{"formula": "Ge1 O1 S4 Ti3", "sg": "P-6m2", "xc": "PBE", "volume of the unit cell (9 atoms) [Å³]": 160.6}
{"formula": "Cs1 K1 Se1 Te1", "sg": "P3m1", "xc": "r2SCAN", "volume of the unit cell [Å³]": 179.4, "number of atoms in the cell": 4}
{"formula": "Al2 In1 Lu1 O6", "sg": "P4/mmm", "xc": "PBEsol", "volume of the unit cell [Å³]": 98.14, "number of atoms in the cell": 10}
{"formula": "B1 Ba1 N3 Sr2", "sg": "P4/mmm", "xc": "WC", "volume of the unit cell [Å³]": 130.7, "number of atoms in the cell": 7}
{"formula": "fluorite-type SiO2", "sg": "Fm-3m", "xc": "PBE", "volume of the unit cell [Å³]": 97.03, "number of atoms in the cell": 12, "volume per atom [Å³]": 8.086}
{"formula": "Ag1 Si3 Sr1", "sg": "Fmm2", "xc": "HSE06", "volume of the unit cell [Å³]": 395.0, "number of atoms in the cell": 20, "volume per atom [Å³]": 19.75}
{"formula": "Ag2 La1 Li1", "sg": "P4/mmm", "xc": "PBE", "volume of the unit cell (4 atoms) [Å³]": 95.40}
{"formula": "PdCuZn2", "sg": "Fm-3m", "xc": "SevenNet-0 (machine-learned potential)", "volume of the unit cell (16 atoms) [Å³]": 220.2, "volume per atom [Å³]": 13.76}
{"formula": "rhombohedral InSe", "xc": "AM05", "remark": "it relaxed far from the starting structure", "volume of the unit cell (hexagonal axes, 12 atoms) [Å³]": 553.4, "volume per atom [Å³]": 46.12}
{"formula": "Al1 In1 N10 Sc8", "sg": "P2/m", "xc": "PET-MAD-S 1.6 (machine-learned potential)", "volume of the unit cell [Å³]": 221.8, "number of atoms in the cell": 20}
{"formula": "Co1 In2 Mn1 O6", "sg": "R3", "xc": "r2SCAN+U", "volume of the unit cell (hexagonal axes) [Å³]": 332.1, "number of atoms in the cell": 30}
{"formula": "Ag1 Cu1 Ni2", "sg": "F-43m", "xc": "LDA", "volume of the unit cell (16 atoms) [Å³]": 188.1}
{"formula": "Ge2 Si1 Sn1", "sg": "Cm", "xc": "GFN1-xTB (tight binding)", "volume of the unit cell [Å³]": 608.7, "number of formula units Z": 6}
{"formula": "BeHgZn2Te4", "sg": "I-42m", "xc": "PBEsol", "volume of the unit cell (Z = 4) [Å³]": 892.6, "volume per atom [Å³]": 27.89}
{"formula": "L12 Pt3Fe", "sg": "Pm-3m", "xc": "SevenNet-0 (machine-learned potential)", "remark": "not the ground state", "volume of the unit cell [Å³]": 58.49, "number of atoms in the cell": 4}
{"formula": "Cd2 Pb2 Se1 Te3", "sg": "R3m", "xc": "PET-OMAD-S (machine-learned potential)", "volume of the unit cell (hexagonal axes, 24 atoms) [Å³]": 908.4}
{"formula": "Cd4 Pb3 S6 Se1", "sg": "R3m", "xc": "PET-MAD-S 1.6 (machine-learned potential)", "volume of the unit cell (hexagonal axes) [Å³]": 1238, "number of formula units Z": 3}
{"formula": "Be2 Si2 Sm1", "sg": "I4/mmm", "xc": "r2SCAN", "volume of the unit cell (10 atoms) [Å³]": 152.1}
{"formula": "Al2Co2Ni2CuAg", "sg": "Cmmm", "xc": "MACE-MPA-0 (machine-learned potential)", "volume of the unit cell (Z = 2) [Å³]": 198.5, "volume per atom [Å³]": 12.41}
{"formula": "At2 Ge1 Tm2", "sg": "P-3m1", "xc": "r2SCAN+rVV10", "volume of the unit cell (Z = 1) [Å³]": 162.9}
{"formula": "Hg1 Te7", "sg": "P3121", "xc": "r2SCAN+rVV10", "volume of the unit cell [Å³]": 803.5, "number of formula units Z": 3}
{"formula": "Sc", "sg": "Fm-3m", "xc": "r2SCAN", "volume of the unit cell [Å³]": 100.3, "number of atoms in the cell": 4}
{"formula": "SrMgPd2Zn2", "sg": "P-3m1", "xc": "r2SCAN", "volume of the unit cell (6 atoms) [Å³]": 120.9}
{"formula": "Fe1 H3 Hf1", "sg": "Cmcm", "xc": "r2SCAN", "volume of the unit cell [Å³]": 155.2, "number of formula units Z": 4}
{"formula": "WCl4", "sg": "C2/m", "xc": "r2SCAN", "volume of the unit cell (Z = 4) [Å³]": 494.6}
{"formula": "B2 Mn2 Pt1", "sg": "Cmmm", "xc": "r2SCAN", "volume of the unit cell (Z = 2) [Å³]": 105.0}
{"formula": "Ni4 Sc1 Sr2 Y1 Zn2", "sg": "C222", "xc": "r2SCAN", "volume of the unit cell (Z = 2) [Å³]": 396.0, "volume per atom [Å³]": 19.80}
{"formula": "In6NP4As", "sg": "R3", "xc": "LDA", "volume of the unit cell (hexagonal axes, 36 atoms) [Å³]": 839.4, "volume per atom [Å³]": 23.32}
{"formula": "monoclinic HfO2", "sg": "P21/c", "xc": "PBE", "volume of the unit cell [Å³]": 140.5, "number of formula units Z": 4}
{"formula": "CsK3Au4", "sg": "Im-3m", "xc": "r2SCAN", "volume of the unit cell (16 atoms) [Å³]": 526.5}
{"formula": "SiBr2F2", "sg": "C2/c", "xc": "r2SCAN+rVV10", "volume of the unit cell (Z = 4) [Å³]": 477.2}
{"formula": "NaGe2N3", "sg": "C2/c", "xc": "r2SCAN", "volume of the unit cell (96 atoms) [Å³]": 1190}